Calculated properties

Q: What does r²SCAN+rVV10 give for CrTeS in P3m1?
A: The energy cost of exfoliation per unit area (ΔE_exf) is 23.6 meV Å⁻², the energy per atom required to isolate a layer from the bulk is 82 meV per atom, the density of states D(EF) of the free-standing layer is 0.33 per eV per atom, the vacuum level shift ΔE_vac across the layer is 1.07 eV and the M_tot (monolayer) is 2.62 μB per formula unit.

Task: estimate the GW (G0W0 from r²SCAN) result for triclinic Ba1 O14 P4 Rh2 in P-1, #2.
Answer: theoretical smallest direct gap 4.32 eV, quasiparticle residue at the top of the valence band 0.75, QP renormalization factor Z_CBM 0.76, bandgap calculated with spin–orbit coupling (SOC) 4.26 eV and theoretical minimum direct band gap with spin-orbit coupling 4.31 eV

Task: estimate the r²SCAN+rVV10 result for monoclinic P1 Sb1 Sr2 Zn1 in P21/m, #11 (at 300 K).
Answer: phonon thermal conductivity in the a direction inside one 100 nm grain 1.0 W/(m K), b-axis κph within one 100 nm crystallite 2.8 W/(m K) and c-axis lattice thermal conductivity of a single 100 nm grain 1.0 W/(m K)

Task: estimate the r²SCAN+rVV10 result for a-Si0.89B0.06Ca0.05O0.46N0.97 (remark: a learned potential made the glass).
Answer: longitudinal sound velocity vl 8.70 km s⁻¹ and transverse speed of sound 4.97 km s⁻¹

Q: What does r²SCAN+rVV10 give for triclinic Cl8 H2 Ir1 Tl1 in P-1, #2?
A: The EFG Vzz (Tl) is -17.7 ×10²¹ V/m², the EFG Vzz (H) is 0.62 ×10²¹ V/m², the hydrogen electric field gradient (EFG) asymmetry parameter is 0.26, the magnitude of CQ(H) is 0.043 MHz and the highest H NQR frequency is 0.035 MHz.

Task: estimate the r²SCAN+U and HSE06 result for tetragonal Fe1 Li1 O6 Se2 in I-42d, #122.
Answer: ion-clamped dielectric constant 3.38, vibrational part of the static dielectric constant 5.27, refractive index n 1.84, birefringence 0.060, normal-incidence reflectance below the band gap 0.087 and electronic polarizability 15.1 Å³ per formula unit

Task: estimate the r2SCAN result for an isolated Se impurity in hexagonal Ni1 Pt1 Sn2 Zn3 in P63/mmc, #194 (remark: it replaces Zn; with a chemical potential of -0.17 eV for the replaced atom).
Answer: ΔH_sol (elemental solute reference) 0.21 eV

Task: estimate the r2SCAN result for a-Se65Ge26Te9 (remark: a learned potential made the glass).
Answer: DC dielectric constant 9.866

Task: estimate the r2SCAN result for hexagonal O9 Rb2 Si4 in P63/m, #176.
Answer: Fröhlich polaron coupling constant αe of conduction-band electrons 2.19, binding energy of the large electron polaron 157.5 meV, electron large-polaron effective mass 0.672 m_0, electronic dielectric constant used for the polaron calculation 2.69 and ε_static (polaron model input) 6.6

Task: estimate the r2SCAN result for trigonal Fe1 O9 Rh2 Sr4 in P321, #150.
Answer: E_form -2.21 eV atom⁻¹

Q: What does HSE06 give for a vacant Bi site in orthorhombic Bi2 O6 Se1 in Ccce, #68 (remark: further charges may be stable)?
A: The (2+/+) charge transition level below the CBM is 2.83 eV, the (+/3-) charge transition level above the VBM is 1.24 eV and the (+/3-) charge transition level below the CBM is 2.29 eV.

Q: What does SevenNet-0 (machine-learned potential) give for orthorhombic Al1 Ir3 Mn3 Ta3 Tl2 in Imm2, #44?
A: The isotropic shear modulus μ (Hill approximation) is 28.41 GPa, the VRH Young's modulus is 80.36 GPa, the frequency of the highest optical mode at Γ in the computed cell is 368.9 cm^-1, the enthalpy of mixing ΔH_mix from the F-43m end members TaMnIrAl and TaMnIrTl is -14.94 meV per atom, the νH is 0.414 and the vL (polycrystal) is 3.613 km s⁻¹.

Q: What does HSE06 give for orthorhombic Cu1 N3 Pr2 in Immm, #71?
A: The net magnetic moment μ is 0.62 μB per atom.

Task: estimate the r2SCAN result for orthorhombic Ga1 O6 Y3 in Cmc21, #36.
Answer: low-frequency dielectric constant 13.5

Task: estimate the r²SCAN with HSE06 band edges result for the crystalline Nb3Au/a-HfSiO4 interface (remark: a learned potential made the glass; doubtful).
Answer: p-type SBH 4.475 eV

Q: What does r2SCAN give for Sr5Sb2OTe in P4/mmm (remark: without LO-TO splitting)?
A: The maximum zone-center phonon frequency (no LO-TO splitting) is 318 cm^-1.

Q: What does HSE06 give for monoclinic C6H15N3O7 in C2/c, #15?
A: The theoretical electronic band gap is 5.66 eV.

Task: estimate the rev-vdW-DF2 result for A15 V3Ge in Pm-3n, #223.
Answer: single-crystal elastic constant C33 246 GPa, single-crystal elastic constant C44 48.4 GPa and single-crystal elastic constant C66 48.4 GPa
In the lab, it shows a C44 of 69.55 GPa (A15, single crystal, 298 K).

Task: estimate the r2SCAN result for Ti2TaSb in P4/mmm.
Answer: Js 0.047 T and spin polarization of the density of states at the Fermi level 24 %

Q: What does r2SCAN give for tetragonal As1 Bi1 O4 in I41/amd, #141?
A: The convex hull distance ΔE_hull is 17 meV per atom, the cohesive energy (E_coh) is 4.16 eV atom⁻¹, the crystal density is 6.76 g/cm^3 and the E_form (SOC) is -1.314 eV atom⁻¹.
When As1 Bi1 O4 (monoclinic, P21/c) is measured, the density is 7.14 g/cm³ (298 K). When As1 Bi1 O4 (phase not stated) is measured, the formation enthalpy is -795.21 kJ/mol, or -1.3736 eV/atom (298.15 K).

Q: What does r2SCAN give for monoclinic ordered Ba2.5Ca0.5Au2 in C2/m, #12?
A: The density of states at the Fermi level is 0.65 per eV per atom.

Task: estimate the r2SCAN result for BaLa2Mg in P4mm.
Answer: unscreened Drude plasma energy 2.54 eV, smallest eigenvalue of the unscreened plasma frequency tensor 2.39 eV, lowest volume plasmon energy Ep 8.96 eV, localised surface plasmon Q factor (−ε1/ε2) for 633 nm light 0.61, solar-weighted absorptance of an optically thick sample 35 % and light transmittance τv of a 10 nm layer 32 %

Q: What does r²SCAN+rVV10 give for the orthorhombic Ba2 Sb1 Se5 Te1 (010) surface in Cmc21, #36 (top layer Se, then Te and Se)?
A: The vacuum work function is 4.66 eV.

Task: estimate the r2SCAN result for the tetragonal Ag1 Cu1 La2 (110) surface in P4/mmm, #123 (5.2 Å film).
Answer: E_surf 0.84 J/m^2

Task: estimate the r2SCAN result for orthorhombic Mo1 Pt2 in Cmcm, #63.
Answer: N(EF) with SOC 0.47 per eV per atom

Q: What does r2SCAN give for matlockite-type GdOCl (at 300 K)?
A: The median mean free path (MFP) of heat-conducting phonons is 10 nm, the v_median of heat-carrying phonons is 2.5 km s⁻¹ and the thermal-conductivity-weighted median phonon lifetime is 4.7 ps.

Q: What does phonons at Γ and the response to a field (r²SCAN) give for monoclinic Cu2 S2 Si1 Te2 Zn1 in C2, #5?
A: The static dielectric constant εs (AMSET input) is 11.1 and the effective polar phonon frequency in energy units is 31 meV.

Q: What does r²SCAN+rVV10 shifted to the HSE06 gap give for triclinic C16H13BrN4O4S in P-1, #2?
A: The theoretical absorption onset relative to the band gap is 0.05 eV, the direct absorption onset at α = 10 μm⁻¹ is 2.46 eV, the direct contribution to the absorption coefficient at 589 nm is 0.00 per μm and the ideal solar cell efficiency for a 0.5 μm thick absorber with direct absorption only is 13.0 %.

Task: estimate the r2SCAN result for monoclinic Li1 Nb3 O8 in P21/c, #14.
Answer: largest ωLO among the polar modes 910 cm^-1

Task: estimate the SOGGA result for Li replacing Ga (10-fold site) in tetragonal Ba1 Ga6 Zn2 in P4/mmm, #123 (1 in 24) (remark: doubtful: it includes the strain energy of another functional's geometry).
Answer: substitutional energy -0.69 eV

Task: estimate the r2SCAN result for the (100) surface of Ni2TaAl in Fm-3m (ending in 2 Ni over TaAl).
Answer: vacuum work function 4.69 eV

Q: What does r²SCAN+rVV10 give for monoclinic C2 Mn1 N2 S2 in C2/m, #12?
A: The pressure coefficient of the band gap dE_g/dP is -130 meV/GPa, the theoretical band gap volume deformation potential is 2.49 eV, the theoretical volume deformation potential of the minimum direct band gap is 2.25 eV, the fractional change in magnetic moment per fractional change in volume is 0.05 and the bulk modulus (K) is 19.2 GPa.